Computed values

Within r2SCAN meta-GGA, TlBaLaBr6 (space group P-6) is found to have an optical permittivity ε_opt of 4.25.
Within r2SCAN meta-GGA, CsTaO3 (space group R3m) is found to have an optical permittivity ε_opt of 4.45, a lowest optical phonon frequency ω_opt(Γ) of 146 cm⁻¹ and a maximum zone-center phonon frequency with LO-TO splitting of 721 cm⁻¹.
Within r2SCAN meta-GGA, LuPaO4 (space group P4/mmm) is found to have an optical permittivity ε_opt of 5.08, a lowest optical phonon frequency ω_opt(Γ) of 113 cm⁻¹ and a maximum zone-center phonon frequency with LO-TO splitting of 638 cm⁻¹.
Li4(BH4)Cl3 (space group Cmc21) was studied in r2SCAN meta-GGA, where its optical permittivity ε_opt equals 2.43, its lowest optical phonon frequency ω_opt(Γ) equals 42 cm⁻¹ and its maximum zone-center phonon frequency with LO-TO splitting equals 2483 cm⁻¹.
Within r2SCAN meta-GGA, LiBF4 (space group I41/amd) is found to have an optical permittivity ε_opt of 1.89, a min. optical phonon freq. of 62 cm⁻¹, a maximum zone-center phonon frequency with LO-TO splitting of 1215 cm⁻¹ and a Li vibrational wavenumber (in phase with its own images) of 232 cm⁻¹.
Na2TlAgBr4 (space group P4/mmm) was studied in r2SCAN meta-GGA, where its optical permittivity ε_opt equals 4.03, its min. optical phonon freq. equals -35 cm⁻¹ and its maximum zone-center phonon frequency with LO-TO splitting equals 162 cm⁻¹.
Within r2SCAN meta-GGA, BaSbO3 (space group Fm-3m) is found to have an optical permittivity ε_opt of 6.03, a lowest optical phonon frequency ω_opt(Γ) of -66 cm⁻¹ and a maximum zone-center phonon frequency with LO-TO splitting of 611 cm⁻¹.
Within r2SCAN meta-GGA, Cs2BiReO6 (space group Cm) is found to have an optical permittivity ε_opt of 3.01, a lowest optical phonon frequency ω_opt(Γ) of -52 cm⁻¹ and a maximum zone-center phonon frequency with LO-TO splitting of 1012 cm⁻¹.